Calculated properties

- KCl(100)/PbS(100) heterojunction: r2SCAN+rVV10 with HSE06 band edges valence band offset (KCl relative to PbS) -3.11 eV, conduction band offset (KCl relative to PbS) 3.04 eV
- PuCs5O6 in No. 12: DFT-r2SCAN 300 K effective density of valence-band states N_V 1.6e+20 cm^-3, separation of the two highest valence bands in the VBM spin channel 0.00 eV, energy offset to the valence-band maximum of the other spin channel 0.04 eV
- SnAsSe3 in No. 186: r2SCAN+rVV10 imaginary part of the interband dielectric function at 0.5 eV 4.3, imaginary part of the interband dielectric function at 0.75 eV 0.66, imaginary part of the interband dielectric function at 1 eV 11, imaginary part of the interband dielectric function at 1.25 eV 23, imaginary part of the interband dielectric function at 1.5 eV 14, imaginary part of the interband dielectric function at 2 eV 25
- PdZr2Sc in No. 139: DFT-r2SCAN imaginary part of the interband dielectric function at 3 eV 11, imaginary part of the interband dielectric function at 5 eV 9.2
- PdBaTe in No. 194, neutral Pd-site vacancy (V_Pd), 24-atom supercell, referenced to the pure elements: SOGGA E_form 0.26 eV
- InTlS2-III in No. 194, at 300 kelvin: DFT-r2SCAN 50% thermal conductivity accumulation frequency at 100 nm grain size 78 cm^-1, 90% thermal conductivity accumulation frequency at 100 nm grain size 188 cm^-1
- MnNiMg30O32 in No. 123: r2SCAN+U size of the Mn NMR quadrupolar coupling C_Q 0.405 MHz, position of the highest-frequency peak in the manganese NQR spectrum 0.122 MHz
- Al4NiCo2 in No. 166: DFT-r2SCAN B_0 159 GPa